DFT results

As1 Cr2 P3 (Pm, no. 6)
functional: r²SCAN
magnetic moment per formula unit: 0.00 μB

C12 Cl1 I1 Li2 (P3, no. 143)
functional: r²SCAN
magnetic moment per formula unit: 0.00 μB

I2 Mg2 Se2 Sn1 (R-3m, no. 166)
functional: r²SCAN+rVV10
magnetic moment per formula unit: 0.00 μB

Ge2 Mo1 O6 (C2/c, no. 15)
functional: r²SCAN+U+rVV10
remark: the magnetic order is undecided
magnetic moment per formula unit: 2.00 μB

Si2 Te3 (R-3m, no. 166)
functional: vdW-DF-cx
magnetic moment per formula unit: 0.00 μB

KCuZrTe3 (Cmcm)
functional: r²SCAN+rVV10
magnetic moment per formula unit: 0.00 μB

MgNiO2 (magnesium nickel oxide) (I4_1/amd, no. 141)
functional: AM05+SOC
remark: not the ground state
magnetic moment per formula unit: 1.46 μB

YZnSnH (yttrium zinc tin hydride) (P3m1, no. 156)
functional: r²SCAN
magnetic moment per formula unit: 0.00 μB

Ag3 Ge2 Na1 O6 (C2/m, no. 12)
functional: r²SCAN
magnetic moment per formula unit: 0.00 μB

L12 Mn3Ir (Pm-3m, no. 221)
functional: r²SCAN
magnetic moment per formula unit: 3.70 μB

NpAl4 (Imma)
functional: PBEsol+D3(BJ)
remark: not the ground state
magnetic moment per formula unit: 4.09 μB

KMgFeF6 (potassium magnesium iron fluoride) (Imma, no. 74)
functional: r²SCAN
magnetic moment per formula unit: 0.00 μB

Ag2 Ga2 S1 Se3 (C2, no. 5)
functional: r²SCAN+rVV10
magnetic moment per formula unit: 0.00 μB

As2 C2 Ta3 (P-3m1, no. 164)
functional: r²SCAN
magnetic moment per formula unit: 0.00 μB

KCoO2 (potassium cobalt oxide) (I-42d, no. 122)
functional: r²SCAN
magnetic moment per formula unit: 0.00 μB

Sr5Sn2P6 (strontium tin phosphide) (Pbam, no. 55)
functional: HSE
magnetic moment per formula unit: 0.00 μB

Y2MnIr4As3 (yttrium manganese iridium arsenide) (P-4m2, no. 115)
functional: HSE
remark: not the ground state
magnetic moment per formula unit: 3.99 μB

Ca2MgPd2 intermetallic (Immm, no. 71)
functional: r²SCAN
magnetic moment per formula unit: 0.00 μB

Cs2SiTe3 (C2/m)
functional: r²SCAN+rVV10
magnetic moment per formula unit: 0.00 μB

pyrochlore Nd2Hf2O7
functional: r²SCAN
remark: 4f moments left out
magnetic moment per formula unit: 0.00 μB

O25 P6 Si2 Sn3 (R-3, no. 148)
functional: r²SCAN
magnetic moment per formula unit: 0.00 μB

Na2LiAs (sodium lithium arsenide) (F-43m, no. 216)
functional: r²SCAN+rVV10
magnetic moment per formula unit: 0.00 μB

C2 O4 Zn1 (P2_1/c, no. 14)
functional: r²SCAN
magnetic moment per formula unit: 0.00 μB

Ni1 O6 Sr2 Te1 (Fm-3m, no. 225)
functional: r²SCAN
magnetic moment per formula unit: 0.00 μB